We ran PBEsol on monoclinic GaCu2BSe3S (Pm) and found that its conventional cell volume (16 atoms) is 292.4 Å³.
We ran optB86b-vdW on B2 GaCo (Pm-3m) and found that its conventional cell volume (2 atoms) is 23.30 Å³.
When orthorhombic HgCdPBr (Pmm2) is calculated with SevenNet-l3i5 (machine-learned potential) (remark: doubtful: it relaxed to a cell whose proportions differ from the given one's by over 8%), the conventional cell volume (Z = 1) is 125.8 Å³.
We ran r²SCAN on rhombohedral GaIr3Y2 (R-3m) and found that its conventional cell volume (hexagonal axes, Z = 3) is 321.1 Å³.